Hf10CuGa2Sb5 (Cm), element: Sb | r2SCAN+rVV10, harmonic | r2SCAN ratio of the top to the bottom of the first phonon gap (1 if gapless) 1.05 | zero-point energy (ZPE) calculated with r2SCAN 25.3 meV per atom | r2SCAN vibrational entropy at 298 K 679 J/(mol K) | average vibrational frequency of Sb (r2SCAN) 148 cm^-1 | r²SCAN average force constant of antimony 170 N/m | 1D u_rms(Sb) at 0 K (r2SCAN) 0.0328 Å
α-SrBr2 | r2SCAN+rVV10 | lattice vibrational entropy at 50 K 24.9 J/(mol K) | lattice vibrational entropy at 100 K 61.5 J/(mol K) | lattice vibrational entropy at 200 K 108.6 J/(mol K) | lattice vibrational entropy at 298 K 137.4 J/(mol K) | lattice vibrational entropy at 600 K 189.3 J/(mol K) | lattice vibrational entropy at 1000 K 227.4 J/(mol K); vs expt.: standard entropy 135.1 J/(mol K) (298 K)
MgSbF6 (R-3) | DFT-r2SCAN | lattice vibrational entropy at 50 K 20.0 J/(mol K) | lattice vibrational entropy at 100 K 64.8 J/(mol K) | lattice vibrational entropy at 200 K 148.8 J/(mol K) | lattice vibrational entropy at 298 K 213.6 J/(mol K) | lattice vibrational entropy at 600 K 342.4 J/(mol K) | lattice vibrational entropy at 1000 K 441.6 J/(mol K)
Mo | PBEsol+DMFT | electronic specific heat coefficient 1.526 mJ/(mol K²); vs expt.: Sommerfeld coefficient 1.83 mJ/(mol K²) (natural isotopic composition)
rutile GeO2 | r2SCAN, quasi-harmonic to first order, at constant pressure, with the electrons' part, if any | C_p(300 K) from r2SCAN 51.3 J/(mol K); vs expt.: heat capacity 50.166 J/(mol K) (tetragonal, 298 K)
SrRhZn3 (C2/m) | DFT-r2SCAN | formation energy relative to the convex hull 7 meV per atom | cohesive energy (E_coh) 2.70 eV per atom | total DOS at the Fermi energy 0.42 per eV per atom | γ_bare 5.00 mJ/(mol K²) | ρ 6.26 g/cc
A15 Cr3Pt (Pm-3n) | PBEsol+DMFT | electronic specific heat coefficient 22.796 mJ/(mol K²)
BaNiPdSn2 (I-4m2) | DFT-r2SCAN | formation energy relative to the convex hull 70 meV per atom | cohesive energy (E_coh) 4.00 eV per atom | total DOS at the Fermi energy 0.67 per eV per atom | γ_bare 7.90 mJ/(mol K²) | ρ 7.33 g/cc | DFT+SOC formation energy -0.532 eV per atom
Co–Fe–B glass (70 at.% Co, 12 at.% Fe and 18 at.% B) | DFT-r2SCAN (remark: a learned potential made the glass) | phonon contribution to the entropy at 300 K 3.12 k_B per atom | zero-point energy 46.7 meV per atom
HfCo2Ga (P4/mmm) | PBEsol+DMFT | electronic specific heat coefficient 10.624 mJ/(mol K²)
Sc12Co5Zn (Immm) | DFT-r2SCAN | formation energy relative to the convex hull 31 meV per atom | cohesive energy (E_coh) 4.26 eV per atom | total DOS at the Fermi energy 0.81 per eV per atom | γ_bare 34.4 mJ/(mol K²) | ρ 4.36 g/cc
Sr5As2P6 (C2/m) | r2SCAN+rVV10 | lattice vibrational entropy at 50 K 46 J/(mol K) | lattice vibrational entropy at 100 K 143 J/(mol K) | lattice vibrational entropy at 200 K 306 J/(mol K) | lattice vibrational entropy at 298 K 419 J/(mol K) | lattice vibrational entropy at 600 K 636 J/(mol K) | lattice vibrational entropy at 1000 K 798 J/(mol K)
Ca2MgCo2 (Immm), with the lattice vectors of Ca2MgRh2 | PBEsol+DMFT | electronic specific heat coefficient 47.505 mJ/(mol K²)
Si3BAs5 (C2/m) | r2SCAN, harmonic, at constant volume | harmonic heat capacity C_V at 298 K (r2SCAN) 188.1 J/(mol K)
RaRhIrO6 (P312) | DFT-r2SCAN | formation energy relative to the convex hull 31 meV per atom | cohesive energy (E_coh) 4.82 eV per atom | total DOS at the Fermi energy 0.21 per eV per atom | γ_bare 4.50 mJ/(mol K²) | ρ 7.38 g/cc | DFT+SOC formation energy -1.386 eV per atom
TiNiIn (P63/mmc) | DFT-r2SCAN | formation energy relative to the convex hull 96 meV per atom | cohesive energy (E_coh) 4.20 eV per atom | total DOS at the Fermi energy 0.55 per eV per atom | γ_bare 3.90 mJ/(mol K²) | ρ 7.84 g/cc
La2MgIn (Pmmm) | DFT-r2SCAN | formation energy relative to the convex hull 38 meV per atom | cohesive energy (E_coh) 3.38 eV per atom | total DOS at the Fermi energy 0.84 per eV per atom | γ_bare 7.88 mJ/(mol K²) | ρ 5.61 g/cc
Pd3Au4Bi (Immm) | DFT-r2SCAN | formation energy relative to the convex hull 87 meV per atom | cohesive energy (E_coh) 3.60 eV per atom | total DOS at the Fermi energy 0.45 per eV per atom | γ_bare 8.56 mJ/(mol K²) | ρ 15.42 g/cc | DFT+SOC formation energy -0.037 eV per atom
La8RuRhIr2 (P2/m) | DFT-r2SCAN | formation energy relative to the convex hull 15 meV per atom | cohesive energy (E_coh) 5.35 eV per atom | total DOS at the Fermi energy 0.76 per eV per atom | γ_bare 21.5 mJ/(mol K²) | ρ 7.12 g/cc | DFT+SOC formation energy -0.547 eV per atom
MoRu6 (C2/m), -2.4% biaxial strain in the (001) plane | PBEsol+DMFT | electronic specific heat coefficient 19.775 mJ/(mol K²)
Sr4Pt2Zn3 (C2/m) | DFT-r2SCAN | formation energy relative to the convex hull 60 meV per atom | cohesive energy (E_coh) 3.09 eV per atom | total DOS at the Fermi energy 0.54 per eV per atom | γ_bare 11.34 mJ/(mol K²) | ρ 6.34 g/cc | DFT+SOC formation energy -0.520 eV per atom
CaMgSi (Pnma) | DFT-r2SCAN | isochoric heat capacity C_V at T = 50 K 11.7 J/(mol K) | isochoric heat capacity C_V at T = 100 K 39.0 J/(mol K) | isochoric heat capacity C_V at T = 200 K 62.1 J/(mol K) | isochoric heat capacity C_V at T = 298 K 68.7 J/(mol K) | isochoric heat capacity C_V at T = 600 K 73.2 J/(mol K) | isochoric heat capacity C_V at T = 1000 K 74.1 J/(mol K)
Ti3VN4 (Pm-3m) | DFT-r2SCAN | formation energy relative to the convex hull 1 meV per atom | cohesive energy (E_coh) 6.53 eV per atom | total DOS at the Fermi energy 0.29 per eV per atom | γ_bare 5.52 mJ/(mol K²) | ρ 5.54 g/cc
Al3GaP2As2 (Pmm2) | DFT-PBEsol | frequency of the lowest Γ-point optical mode (negative values denote imaginary frequencies) 75.71 cm^-1 | isotropically averaged linear thermal expansion coefficient (TEC) at 300 K 3.748 10⁻⁶/K | mode-averaged Grüneisen parameter at T = 300 K 0.530 | molar heat capacity at constant pressure and 300 K 173.68 J/(mol K) | entropy at 298.15 K 206.88 J/(mol K)